RbNaPdSb2 [Cmcm]
functional: r2SCAN+rVV10
unscreened plasma energy of the conduction electrons: 1.98 eV
minimum unscreened plasma energy over polarizations: 0.37 eV
lowest-energy plasmon: 9.63 eV
percentage of solar radiation absorbed by an opaque slab: 55 %
T_lum (film thickness 10 nm): 33 %
spectral width of the hyperbolic regime: 0.26 eV